## Li₂UCl₅ (space group Pmmn, orthorhombic)
r2SCAN+U results
energy above the convex hull: 54 meV atom⁻¹
density: 3.66 g/cc

## BaSi(PO₄)₂ (space group R-3m, rhombohedral)
DFT (r2SCAN) results
energy above the convex hull: 106 meV atom⁻¹
E_coh: 5.74 eV per atom
density: 3.80 g/cc

## In3NpCl7 (space group Cm)
r2SCAN+rVV10 results
energy above the convex hull: 102 meV atom⁻¹
E_coh: 3.56 eV per atom
density: 4.29 g/cc
energy of formation including the spin-orbit interaction: -1.544 eV per atom

## VO(S2O7)(SO4) (space group P-1)
r2SCAN+rVV10 results
energy above the convex hull: 50 meV atom⁻¹
E_coh: 4.44 eV per atom
density: 2.80 g/cc

## Li₂BaThBr₈ (space group P2/m, monoclinic)
r2SCAN+rVV10 results
energy above the convex hull: 101 meV atom⁻¹
E_coh: 3.91 eV per atom
density: 4.21 g/cc
energy of formation including the spin-orbit interaction: -1.938 eV per atom

## Na₂AuSb (space group Cmcm, orthorhombic)
r2SCAN+rVV10 results
energy above the convex hull: 0.0 meV atom⁻¹
E_coh: 2.73 eV per atom
density: 6.03 g/cc
energy of formation including the spin-orbit interaction: -0.505 eV per atom

## CaNiF₄ (space group I4/mcm, tetragonal)
r2SCAN+U results
energy above the convex hull: 87 meV atom⁻¹
density: 3.91 g/cc

## TiF4 (space group P21/c)
r2SCAN+rVV10 results
energy above the convex hull: 10 meV atom⁻¹
E_coh: 5.34 eV per atom
density: 3.35 g/cc
lab value: TiF4 (Pnma): cohesive energy 5.06 eV per atom (heats of formation), density 2.8 g/cm³ (298 K)

## LiBi₃S₅ (space group C2/m, monoclinic)
DFT (r2SCAN) results
energy above the convex hull: 0.0 meV atom⁻¹
E_coh: 3.20 eV per atom
density: 6.00 g/cc
energy of formation including the spin-orbit interaction: -0.512 eV per atom

## NaRhZrO4 (space group Imma)
DFT (r2SCAN) results
energy above the convex hull: 107 meV atom⁻¹
E_coh: 5.64 eV per atom
density: 5.23 g/cc

## Tl3AgPu2Se6 (space group C2/m)
r2SCAN+rVV10 results
energy above the convex hull: 40 meV atom⁻¹
E_coh: 3.80 eV per atom
density: 8.29 g/cc
energy of formation including the spin-orbit interaction: -0.966 eV per atom

## Cs₂Tl₃InI₆ (space group C2/m, monoclinic)
r2SCAN+rVV10 results
energy above the convex hull: 52 meV atom⁻¹
E_coh: 2.66 eV per atom
density: 5.24 g/cc
energy of formation including the spin-orbit interaction: -0.948 eV per atom

## TlAlF₄ (space group I4/mcm, tetragonal)
DFT (r2SCAN) results
energy above the convex hull: 0.0 meV atom⁻¹
E_coh: 4.79 eV per atom
density: 6.19 g/cc
energy of formation including the spin-orbit interaction: -3.226 eV per atom
lab value: TlAlF4 (tetragonal, P4/mmm): density 6.09 g/cm³

## LiAg₂SbCl₆ (space group R3, rhombohedral)
DFT (r2SCAN) results
energy above the convex hull: 42 meV atom⁻¹
E_coh: 2.81 eV per atom
density: 3.86 g/cc
energy of formation including the spin-orbit interaction: -1.039 eV per atom

## Pu(NO2)3 (space group R3m)
DFT (r2SCAN) results
energy above the convex hull: 254 meV atom⁻¹
E_coh: 4.39 eV per atom
density: 5.06 g/cc
energy of formation including the spin-orbit interaction: -0.916 eV per atom

## AuSbBr₄ (space group C2/c, monoclinic)
r2SCAN+rVV10 results
energy above the convex hull: 94 meV atom⁻¹
E_coh: 2.48 eV per atom
density: 4.86 g/cc
energy of formation including the spin-orbit interaction: -0.366 eV per atom

## K₂TeO₂F₄ (space group I4/m, tetragonal)
DFT (r2SCAN) results
energy above the convex hull: 0.0 meV atom⁻¹
E_coh: 3.69 eV per atom
density: 3.39 g/cc
energy of formation including the spin-orbit interaction: -2.223 eV per atom

## Cu3Zn3Te2O12 (space group I213)
DFT (r2SCAN) results
energy above the convex hull: 26 meV atom⁻¹
E_coh: 3.89 eV per atom
density: 6.28 g/cc
energy of formation including the spin-orbit interaction: -1.142 eV per atom

## CsGdSe₄ (space group P4/nbm, tetragonal)
r2SCAN+rVV10 results
energy above the convex hull: 0.0 meV atom⁻¹
E_coh: 4.02 eV per atom
density: 5.68 g/cc

## K₃Y₂BiS₆ (space group C2/m, monoclinic)
r2SCAN+rVV10 results
energy above the convex hull: 0.0 meV atom⁻¹
E_coh: 4.50 eV per atom
density: 3.72 g/cc
energy of formation including the spin-orbit interaction: -1.760 eV per atom

## Tl₂VHCl₆ (space group P2₁/c, monoclinic)
r2SCAN+U+rVV10 results
energy above the convex hull: 29 meV atom⁻¹
density: 4.37 g/cc
energy of formation including the spin-orbit interaction: -1.140 eV per atom

## Mg₁₄MnVO₁₆ (space group Pmmm, orthorhombic)
r2SCAN+U results
energy above the convex hull: 21 meV atom⁻¹
density: 3.84 g/cc

## Sr₁₂Mn₆O₂₃ (space group P-1, triclinic)
r2SCAN+U results
energy above the convex hull: 6 meV atom⁻¹
density: 5.34 g/cc

## KAgHgCl₄ (space group P2₁/m, monoclinic)
r2SCAN+rVV10 results
energy above the convex hull: 73 meV atom⁻¹
E_coh: 2.60 eV per atom
density: 4.42 g/cc
energy of formation including the spin-orbit interaction: -1.158 eV per atom